{"formula": "PbGaSbO6", "sg": "P-31c", "xc": "DFT-r2SCAN", "average volume per atom [A^3/atom]": 12}
{"formula": "Cu(C4H4N2)(SCN)", "sg": "P2_1", "case": "self-localized hole", "xc": "r²SCAN+rVV10", "remark": "no self-trapped carrier was found", "energy gain upon self-trapping [eV]": 0.00}
{"formula": "ZrV2Mo", "sg": "Immm", "xc": "DFT-r2SCAN", "unscreened Drude plasma energy [eV]": 4.01, "lowest bare plasma energy over all polarisations [eV]": 3.39, "lowest-energy plasmon [eV]": 13.96, "solar absorptance αs (opaque) [%]": 39, "visible light transmittance of a 10 nm film [%]": 18, "hyperbolic bandwidth [eV]": 0.00}
{"formula": "LaScPt2Zn", "sg": "I-4m2", "case": "+3% biaxial strain parallel to (001)", "xc": "AM05", "lowest zone-centre optic mode frequency (negative when imaginary) [1/cm]": 75.80}
{"formula": "LiY2Ti2O5S2", "sg": "Immm", "xc": "DFT-r2SCAN", "magnetic moment per atom [μ_B/atom]": 0.1}
{"formula": "ZnPdScO4", "sg": "C2/c", "xc": "DFT-r2SCAN", "θCW [K]": -22}
{"formula": "monoclinic BiSe2(100) on a tetragonal CuInSe2(110) substrate", "xc": "r²SCAN+rVV10", "separation work [J/m^2]": 0.68, "shortest distance across the interface [Å]": 2.42, "interface dipole [eV]": -0.59}
{"formula": "HfSi3C4", "sg": "P-4m2", "xc": "SevenNet-0 (machine-learned potential)", "average volume per atom [A^3/atom]": 12}
{"formula": "Tl3BiCl6", "sg": "P42/m", "case": "electrons", "xc": "HSE06 + SOC", "Seebeck coefficient (1e+18 cm⁻³ doping, 300 K) [μV/K]": -445, "Seebeck coefficient (1e+19 cm⁻³ doping, 300 K) [μV/K]": -256, "Seebeck coefficient (1e+20 cm⁻³ doping, 300 K) [μV/K]": -120, "Seebeck coefficient (1e+21 cm⁻³ doping, 300 K) [μV/K]": -17}
{"formula": "LaZn3As3", "sg": "Ama2", "xc": "DFT-HSE06", "calculated Eg (direct) [eV]": 1.41, "calculated SOC-corrected band gap [eV]": 0.65}
{"formula": "HoScO3", "sg": "Pnma", "case": "electrons", "xc": "DFT-HSE06", "peak thermoelectric power factor per relaxation time at 300 K [×10¹⁰ W/(m K² s)]": 28, "peak thermoelectric power factor per relaxation time at 600 K [×10¹⁰ W/(m K² s)]": 44, "peak thermoelectric power factor per relaxation time at 900 K [×10¹⁰ W/(m K² s)]": 47}
{"formula": "Cu2ZnSn0.5Ge0.5S4", "sg": "I-4", "case": "random solid solution", "xc": "DFT-r2SCAN", "mixing energy per atom (ΔE_mix) [meV/atom]": 2.4, "mixing enthalpy interaction parameter [eV per shared site]": 0.076, "mass per unit volume [g/cm³]": 4.51, "relative volume of mixing ΔV_mix/V_Vegard [%]": 0.0}
{"formula": "ScxY1−xN (x = 0.631)", "sg": "Fm-3m", "case": "random solid solution", "xc": "DFT-r2SCAN", "average volume per atom [A^3/atom]": 13}
{"formula": "low clinoenstatite MgSiO3", "case": "at T = 300 K", "xc": "DFT-r2SCAN", "κph ∥ a [W/(m·K)]": 8.3, "κph ∥ b [W/(m·K)]": 7.8, "κL along c [W/(m·K)]": 11, "expt.": "MgSiO3 (enstatite, Pbca): thermal conductivity 4.5 W/(m K) (298 K, average of literature measurements, mostly 20-35 C), thermal conductivity 4.34 W/(m K) (293 K)"}
{"formula": "alpha-AlO(OH)", "case": "at T = 600 K", "xc": "DFT-r2SCAN", "κph ∥ a [W/(m·K)]": 9.5, "κph ∥ b [W/(m·K)]": 19, "κL along c [W/(m·K)]": 9.3}
{"formula": "BaGe6N8", "sg": "Imm2", "xc": "DFT-r2SCAN", "E_hull [meV/atom]": 0.0, "E_coh per atom [eV/atom]": 4.60, "mass per unit volume [g/cm³]": 5.48}